Calculated properties

[DFT-r2SCAN] AgPt2Mg3 (P4/mmm, tetragonal): volume of the unit cell = 97.92 Å³, number of atoms in the cell = 6
[DFT-r2SCAN] Ni4Co3V (I4/mmm, tetragonal): cell volume = 173.6 Å³, number of atoms in the cell = 16, volume per atom = 10.85 Å³
[DFT-PBEsol] AlYAs2 (P4/mmm, tetragonal): unit cell volume = 87.07 Å³, number of atoms in the cell = 4, volume per atom = 21.77 Å³
[DFT-r2SCAN] Sn3CaBa4O12 (Im-3m, cubic): cell volume = 600.4 Å³, number of formula units Z = 2
[LAK] delafossite LaCuO2 (R-3m): unit cell volume (hexagonal axes, 12 atoms) = 224.3 Å³
[DFT-r2SCAN] VCr4TlS8 (Cm, monoclinic): unit cell volume (Z = 2) = 520.5 Å³, volume per atom = 18.59 Å³
[DFT-r2SCAN] Ni9Mg2Nd (R-3m, rhombohedral): conventional cell volume (hexagonal axes, Z = 3) = 477.4 Å³
[r2SCAN+rVV10] TiNi2 (Cmcm): conventional cell volume = 143.9 Å³, number of atoms in the cell = 12
[r2SCAN+rVV10] CsCdThPSe2 (Cmc21): cell volume V = 775.4 Å³, number of formula units Z = 4, volume per atom = 32.31 Å³
[DFT-PBEsol] Ca2ScAgS4 (P2/m): volume of the unit cell = 162.5 Å³, number of formula units Z = 1
[DFT-HSE06] Tl2SiSe3 (P-1, triclinic): unit-cell volume (Z = 2) = 377.1 Å³
[DFT-PBEsol] TiPtSi (F-43m): volume of the unit cell = 199.1 Å³, number of atoms in the cell = 12
[DFT-r2SCAN] tetragonal SrTiO3 (I4/mcm): unit cell volume = 239.6 Å³, number of atoms in the cell = 20
[HSE06+D3] SnIn2CdAs4 (I-42m, tetragonal): volume of the conventional unit cell = 435.7 Å³, number of atoms in the cell = 16
[DFT-r2SCAN] YTi2N3 (P-3m1): volume of the conventional unit cell = 65.57 Å³, number of formula units Z = 1
[DFT-r2SCAN] YGeTe3 (P-31m): conventional cell volume = 354.5 Å³, number of atoms in the cell = 10
[DFT-r2SCAN] RaTi2Sb2 (I4/mmm): volume of the unit cell = 295.8 Å³, number of atoms in the cell = 10
[DFT-r2SCAN] InRhZrMg (F-43m, cubic): unit-cell volume = 298.0 Å³, number of formula units Z = 4, volume per atom = 18.62 Å³
[DFT-r2SCAN] AlGa2AgSc4 (R-3m, rhombohedral): cell volume (hexagonal axes, Z = 3) = 460.8 Å³
[DFT-HSE06] stannite SnCdCu2S4: unit-cell volume (Z = 2) = 344.4 Å³, volume per atom = 21.52 Å³
[DFT-r2SCAN] Pb2Y5O12 (C2/m, monoclinic): cell volume = 539.9 Å³, number of formula units Z = 2, volume per atom = 14.21 Å³
[r2SCAN+rVV10] vacancy-ordered double perovskite K2PdCl6 (Fm-3m): conventional cell volume (Z = 4) = 889.9 Å³
[PBE+D3(BJ)] GaInPAs (R3m, rhombohedral): cell volume (hexagonal axes) = 293.5 Å³, number of formula units Z = 3
[DFT-r2SCAN] Ti2Si (Fddd, orthorhombic): cell volume (48 atoms) = 745.4 Å³
[DFT-HSE06] Sn2NaKO2F6 (Pnma, orthorhombic): unit cell volume = 729.1 Å³, number of formula units Z = 4
[DFT-PBEsol] V3HfP2 (I4mm, tetragonal): unit cell volume = 163.8 Å³, number of formula units Z = 2
[DFT (LDA)] Zn2STe (R3m, rhombohedral): unit cell volume (hexagonal axes) = 269.6 Å³, number of formula units Z = 3, volume per atom = 22.47 Å³
[MS0] SrCs2Te2O8 (R-3m, rhombohedral): volume of the conventional unit cell (hexagonal axes, 39 atoms) = 779.3 Å³, volume per atom = 19.98 Å³
[GFN1-xTB (tight binding)] AlGa2P3 (P3m1, trigonal): unit cell volume (6 atoms) = 132.7 Å³
[DFT-PBE] tau-Co20Ti3B6: unit-cell volume (Z = 4) = 1151 Å³, volume per atom = 9.920 Å³
[PET-OMat-S (machine-learned potential)] Se (C2/m, monoclinic): cell volume (6 atoms) = 143.4 Å³
[DFT-r2SCAN] BaPbPdF6 (Aea2): unit cell volume = 619.9 Å³, number of formula units Z = 4